DFT results

Compound & Space group & Theory & Result \\
\hline
TaV2Co5 & Cmmm & PET-OMat-S (machine-learned potential) & cell volume 192.1 Å³; number of formula units Z 2 \\
Ba2Au6GeSb & C2/m & r2SCAN meta-GGA & cell volume 515.4 Å³; number of formula units Z 2 \\
body-centered cubic Co & - & GGA-PBEsol & cell volume (2 atoms) 21.07 Å³ \\
monoclinic O8 Sb1 Ta1 Y2 & #3 & PW91 & cell volume (12 atoms) 152.8 Å³ \\